AlNi (R-3m) / DFT (PBE) / conventional cell volume (hexagonal axes, 6 atoms): 75.74 Å³
K4Se3S (P3m1) / PET-OMAD-S (machine-learned potential) / cell volume V: 254.5 Å³ / number of formula units Z: 1
orthorhombic YTaN₂O (Pnma) / r2SCAN meta-GGA / unit cell volume (20 atoms): 245.0 Å³
rock-salt CaO (Fm-3m) / vdW-DF-cx / volume of the unit cell: 109.3 Å³ / number of formula units Z: 4 / volume per atom: 13.66 Å³
La3Al3Ga (Imm2) / DFT (PBEsol) / unit cell volume: 369.6 Å³ / number of formula units Z: 2
CdMnS2 (P3m1) / r2SCAN meta-GGA / cell volume V: 93.84 Å³ / number of atoms in the cell: 4 / volume per atom: 23.46 Å³
Nd2O2(CO3) (Cmcm) / HSE06 hybrid DFT / cell volume V: 434.2 Å³ / number of formula units Z: 4
trigonal Ba₂SH₂ (P-3m1) / r2SCAN meta-GGA / volume of the conventional unit cell (Z = 1): 129.4 Å³
monoclinic Li₆AlN₃ (lithium aluminum nitride) (C2/m) / DFT (PBE) / cell volume: 355.2 Å³ / number of formula units Z: 4
tetragonal BaLaZrTiN₅ (I4/mmm) / DFT (PBEsol) / volume of the conventional unit cell (36 atoms): 535.3 Å³
tetragonal ordered Mg₀.₄Zn₀.₆S (I-4m2) / r2SCAN+D3(BJ) / conventional cell volume (20 atoms): 409.4 Å³
La3Ni2O6 (I4/mmm) / DFT (PBEsol) / conventional cell volume: 294.1 Å³ / number of formula units Z: 2
rocksalt tin(II) selenide (Fm-3m) / PET-MAD-S 1.6 (machine-learned potential) / volume of the conventional unit cell: 219.2 Å³ / number of formula units Z: 4
Co2SnAs (P21/c) / r2SCAN meta-GGA / unit-cell volume: 233.8 Å³ / number of formula units Z: 4 / volume per atom: 14.61 Å³
orthorhombic HoB₃ (holmium boride) (Pmc2₁) / r2SCAN meta-GGA / cell volume: 346.6 Å³ / number of formula units Z: 8
tetragonal Au₂CuSb (gold copper antimonide) (P4/mmm) / DFT (PBEsol) / unit cell volume: 71.03 Å³ / number of atoms in the cell: 4